DFT results

With r2SCAN+rVV10, we obtain for Cs3AuO2 (cesium gold oxide) (#72) a magnetic moment of 0.00 μB per atom.

With r2SCAN+rVV10, we obtain for Cs2S10SbSc5 (#6) a magnetic moment of 0.00 μB per atom.

Calculations on Ba4Sb2O (I4mm) with r2SCAN+rVV10 yield a magnetic moment of 0.00 μB per atom.

With r2SCAN+rVV10, we obtain for CsSn2Cl5 (cesium tin chloride) (#46) a magnetic moment of 0.00 μB per atom.